First-principles data

Compound	Symmetry	Case	Method	Remark	Result
O21 P6 Sc1 Ta2	P2₁/c, No. 14	-	hybrid DFT (HSE06)	-	calculated electronic band gap 0.00 eV
Fe1 Li3 Na2 O4	Pnnm, No. 58	-	r2SCAN+U and HSE06	-	highest polar longitudinal optical phonon frequency 779 cm-1
Li1 Nd1 O4 Ti1	P4/nmm, No. 129	-	hybrid DFT (HSE06)	-	optical permittivity ε_opt 4.19; index of refraction 2.05; birefringence δ 0.042; normal-incidence reflectivity from ε_∞ 0.118; electronic polarisability 10.3 Å³ per formula unit
B6 Hf2 Y1	P6/mmm, No. 191	-	DFT (r2SCAN)	-	zz component of the B electric-field-gradient tensor in its principal axis system -0.32 ×10²¹ V/m²; asymmetry parameter of the electric field gradient at B 0.25; B quadrupolar coupling constant C_Q (absolute value) 0.318 MHz; highest ν_NQR(B) 0.161 MHz
As3 In5 O2 S1	Pmm2, No. 25	+0.8% uniaxial strain along [100]	PET-OMat-S (machine-learned potential)	-	lowest optical-branch frequency at the BZ center (negative for an imaginary mode) 23.53 cm-1
defect chalcopyrite zinc gallium telluride	-	-	r2SCAN+rVV10	without LO-TO splitting	highest Γ-point phonon frequency 217 cm-1
Sr4CaYCu4Co2O14	C2/m	-	r2SCAN+U	-	zz component of the Ca electric-field-gradient tensor in its principal axis system -0.71 ×10²¹ V/m²; asymmetry parameter of the electric field gradient at Ca 0.32; Ca quadrupolar coupling constant C_Q (absolute value) 0.700 MHz; highest ν_NQR(Ca) 0.148 MHz; zz component of the Y electric-field-gradient tensor in its principal axis system -4.42 ×10²¹ V/m²; asymmetry parameter of the electric field gradient at Y 0.02
F1 H4 N1 O4 S1 Sn1	P2₁/c, No. 14	-	r2SCAN+rVV10	-	elastic stiffness constant C11 49.8 GPa; elastic stiffness constant C12 18.3 GPa; elastic stiffness constant C13 23.6 GPa; elastic stiffness constant C22 30.8 GPa; elastic stiffness constant C23 17.4 GPa; elastic stiffness constant C33 52.1 GPa
Sr8Mg3FeMo4O24	C2/m	-	hybrid DFT (HSE06)	-	calculated electronic band gap 1.11 eV
In1 Ir4 Ti5	P4/mmm, No. 123	-	DFT (r2SCAN)	-	bulk modulus B_0 182 GPa
Ba2 Cr1 K1 O12 Ru2 Sr1 Ti1	R3m, No. 160	-	hybrid DFT (HSE06)	-	calculated minimum direct band gap 1.57 eV
Ba1 Bi1 Se3	C2/m, No. 12	-	DFT-PBEsol	doubtful	direction-averaged optical dielectric constant 12.29; isotropically averaged refractive index n(λ → ∞) 3.506
Ga2Al2N3As	P3m1	+1% biaxial strain in the (0001) plane	optB88-vdW	-	calculated electronic band gap 0.00 eV
Ge1 In7 O8 Rh1	F4̄3m, No. 216	-	DFT (r2SCAN)	-	average on-site force constant of In 174 N/m; average on-site force constant of Rh 339 N/m; average on-site force constant of Ge 509 N/m; average on-site force constant of O 175 N/m
KScO2	R-3m	Zr on Sc's site	r2SCAN with HSE06 band edges	further charges may be stable	number of unpaired spins in charge state +1 0.00; number of unpaired spins in charge state 0 1
Al4 Co1 Ni2	R3̄m, No. 166	-	DFT (r2SCAN)	-	Ni–Al nearest-neighbor distance 2.41 Å; Co–Al nearest-neighbor distance 2.47 Å
ordered Ga₀.₅Al₀.₅As₀.₅Sb₀.₅	Pmm2, No. 25	-	DFT-PBEsol	-	cell volume per atom 25.7 Å^3/atom
Na3InV2O8	C2/m	-	DFT (r2SCAN)	-	average Bader volume of Na 8.7 Å³; average Bader volume of In 11.6 Å³; average Bader volume of V 7.6 Å³; average Bader volume of O 16.5 Å³
Hg1 Te1 Tl2	R3̄m, No. 166	-	r2SCAN+rVV10	-	number of electrons in occupied 5d states per Hg atom 9.9; Hg 5d-band center vs. VBM (occupied states) -7.20 eV; number of electrons in occupied 6s states per Tl atom 1.9; Tl 6s-band center vs. VBM (occupied states) -5.57 eV; number of electrons in occupied 6p states per Tl atom 1.4; number of electrons in occupied 5s states per Te atom 1.7
Sr3Fe2ZrO9	P-3m1	-	r2SCAN+U	-	interband ε_2 at 3 eV 4.3; interband ε_2 at 5 eV 1.4
Cd1 Mn3 O8 Ti2	Imm2, No. 44	-	r2SCAN+U	-	crystal density 4.93 g cm⁻³
Ga1 Mn8 Nb3	P3m1, No. 156	-	DFT (r2SCAN)	-	cell volume per atom 14.3 Å^3/atom
bismuth cobaltite	Pnma, No. 62	-	r2SCAN+U and PBEsol+U	has imaginary modes	optical permittivity ε_opt 12.8; index of refraction 3.57; birefringence δ 0.542; normal-incidence reflectivity from ε_∞ 0.317; electronic polarisability 11.2 Å³ per formula unit; highest polar longitudinal optical phonon frequency 568 cm-1
cubic double perovskite strontium zinc tungstate	-	-	DFT (r2SCAN)	-	electron effective mass 1.80 m0
BaAgGa2Al	I-4m2	-	DFT (r2SCAN)	-	Ba 5d projected DOS at the Fermi level (states/eV per Ba atom) 0.47; Ag 4d projected DOS at the Fermi level (states/eV per Ag atom) 0.062; Ga 4s projected DOS at the Fermi level (states/eV per Ga atom) 0.034; Ga 4p projected DOS at the Fermi level (states/eV per Ga atom) 0.45; Al 3p projected DOS at the Fermi level (states/eV per Al atom) 0.20
zinc oxide	P6₃mc, No. 186	Zn vacancy, site 2b at 1/3 2/3 0.83	hybrid DFT (HSE06)	-	(0/+2) CTL above the VBM 0.43 eV; (0/+2) CTL below the CBM 2.01 eV; (-1/0) CTL above the VBM 0.64 eV; (-1/0) CTL below the CBM 1.80 eV; (-2/-1) CTL above the VBM 1.32 eV; (-2/-1) CTL below the CBM 1.12 eV
a-Ti₀.₈Hf₀.₂O₂ gate dielectric on ML WSe₂	-	-	dielectric-dependent PBE0	a learned potential made the glass; this method failed its lab check	calculated insulator band gap 4.806 eV
ordered Ba₀.₅Ca₀.₅AgAu	P3̄m1, No. 164	-	DFT (r2SCAN)	-	D(E_F) with spin-orbit interaction 0.31 per eV per atom
Cu1 Mg1 Ni1 Y1	F4̄3m, No. 216	on the lattice of MgScNiCu	SCAN	-	total magnetic moment per atom 0.00 μB/atom
Ba2 La4 O9 Sr1	R3, No. 146	-	DFT-PBEsol	-	formation energy per atom -3.10 eV per atom
magnesium orthovanadate	Cmce, No. 64	electron carriers	r2SCAN with spin–orbit coupling	The electrons are so heavy that they may hop rather than move in bands, which the calculation assumes	900 K Seebeck coefficient when doped to 1e+18 carriers per cubic centimeter -867 uV/K; 900 K Seebeck coefficient when doped to 1e+19 carriers per cubic centimeter -668 uV/K; 900 K Seebeck coefficient when doped to 1e+20 carriers per cubic centimeter -470 uV/K; 900 K Seebeck coefficient when doped to 1e+21 carriers per cubic centimeter -272 uV/K
O1 Si1 Te1	P2₁/c, No. 14	-	r2SCAN+rVV10	-	total magnetic moment per atom 0.00 μB/atom